DFT results

La5Ge3 (P63/mcm, hexagonal) | MS2 | unit cell volume (16 atoms) 475.4 Å³
Ca4Ga6O14 (R3m, rhombohedral) | HSE | unit-cell volume (hexagonal axes, Z = 3) 1126 Å³ | volume per atom 15.64 Å³
BaSrLaRuO6 (R3) | MACE-MPA-0 (machine-learned potential) (remark: not the ground state) | cell volume V (hexagonal axes) 470.2 Å³ | number of atoms in the cell 30
Ni6AlSi (Fm-3m) | r²SCAN | cell volume V (32 atoms) 341.1 Å³
dicalcium silicide (Pbcm, orthorhombic) | r²SCAN | volume of the unit cell 359.4 Å³ | number of atoms in the cell 12 | volume per atom 29.95 Å³
Si3H(NH2)NCl7 (P1) | r2SCAN+rVV10 | volume of the unit cell 325.1 Å³ | number of atoms in the cell 15
Zn3Mg3S2Te4 (P1, triclinic) | GGA-PBEsol | conventional cell volume (Z = 1) 323.1 Å³ | volume per atom 26.93 Å³
BiIn3 (Fm-3m, cubic) | RPBE | volume of the conventional unit cell 487.7 Å³ | number of atoms in the cell 16
Ge7C (Pm, monoclinic) | GGA-PBEsol | volume of the unit cell 158.6 Å³ | number of formula units Z 1 | volume per atom 19.83 Å³
wurtzite mercury sulfide | r2SCAN+rVV10 | cell volume V (4 atoms) 102.5 Å³
scheelite-type calcium selenate | r²SCAN | cell volume V 298.9 Å³ | number of formula units Z 4
pyrite-type magnesium ditelluride (Pa-3, cubic) | HSE | unit cell volume (Z = 4) 351.4 Å³
TcRb2I6 (Fm-3m, cubic) | r²SCAN | unit-cell volume 1502 Å³ | number of formula units Z 4 | volume per atom 41.71 Å³
Ga3Co8Fe4Si (Pm-3m, cubic) | GGA-PBEsol | volume of the conventional unit cell 177.2 Å³ | number of atoms in the cell 16
PtCu (P4/mmm, tetragonal) | revPBE | unit-cell volume (Z = 1) 28.30 Å³
Co2CaAs2 (I4/mmm, tetragonal) | PET-OMat-S (machine-learned potential) | unit cell volume 165.1 Å³ | number of formula units Z 2